Compound & Symmetry & Functional & Remark & 300 K hole mobility μ$_p$, avg. over crystal directions [cm² V⁻¹ s⁻¹] & Hole mobility in the ab plane at 300 K [cm² V⁻¹ s⁻¹] & μ$_h$ along c at 300 K [cm² V⁻¹ s⁻¹] & ⟨μ$_h$⟩ in the strained plane (300 K) [cm² V⁻¹ s⁻¹] & μ$_h$ (300 K, perpendicular to the strained plane) [cm² V⁻¹ s⁻¹] \\
\hline
Al2 As1 Sb1 & #115 & PBEsol on HSE06 bands with spin–orbit coupling & doubtful & 482.7 & 546.8 & 354.5 & 546.8 & 354.5 \\